DFT results

C3H8N4O2 (P21/c) / r2SCAN+rVV10 / shortest H–N distance 1.01 Å / shortest C–H distance 1.09 Å / shortest O–N distance 1.24 Å / shortest C–N distance 1.32 Å / smallest nitrogen–nitrogen separation d_min 1.32 Å
Ba3P3O10Cl (Pca21) / revPBE / E_form -2.56 eV/atom
WFe4Ru (F-43m) / r2SCAN / compression modulus 211 GPa
Ca4SbNTe (Cmcm) / r2SCAN+rVV10 / elastic tensor component C11 107 GPa / elastic tensor component C12 24.0 GPa / elastic tensor component C13 24.9 GPa / elastic tensor component C22 108 GPa / elastic tensor component C23 25.0 GPa / elastic tensor component C33 106 GPa
W5Si3 (I4/mcm), dilute limit of Ca doping / r2SCAN (remark: it replaces W) / solution energy E_sol at solute saturation 2.14 eV / volume change 7.5 Å³ per solute atom
Ti5Rh (P4/mmm) / PBEsol / E_form -0.27 eV/atom
Ta4Ni3S16 (C2/m) / HSE06 / computed E_g^SOC 0.00 eV
AlGeSe3 (P-31m) / Boltzmann equation in r2SCAN+rVV10 / relative coherence contribution to the lattice thermal conductivity at 300 K (BTE, r2SCAN) 3.00 % / r2SCAN+rVV10 anisotropy ratio (max/min) of the lattice thermal conductivity at 300 K 5.5 / smallest principal value of the lattice thermal conductivity tensor at 300 K from the Boltzmann transport equation with r²SCAN 1.60 W/m-K / mean phonon Γ/ω (r2SCAN+vdW, 300 K) 2.1 % / mean κ_lat at T = 300 K obtained by solving the phonon Boltzmann equation with r2SCAN force constants 6.38 W/m-K